DFT results

formula & space group & method & remark & total magnetic moment per formula unit [μB] \\
\hline
RbPu₂F₈ (rubidium plutonium fluoride) & No. 12 & r²SCAN & - & 9.00 \\
Sc₂BiSe (scandium bismuth selenide) & No. 166 & PBEsol & - & 0.00 \\
VMoSe₄ (vanadium molybdenum selenide) & No. 187 & r2SCAN+rVV10 & - & 1.00 \\
BaFeRhO₆ (barium iron rhodium oxide) & No. 149 & r²SCAN & other calculations of this phase find no net moment & 5.00 \\
AgSb5S8 & P-1 & r2SCAN+rVV10 & - & 0.00 \\
CsTlCdCl₄ (cesium thallium cadmium chloride) & No. 11 & r2SCAN+rVV10 & - & 0.00 \\
LaMn2Si2 & I4/mmm & r²SCAN & - & 0.00 \\
AuIn2 & Fm-3m & PBEsol & - & 0.00 \\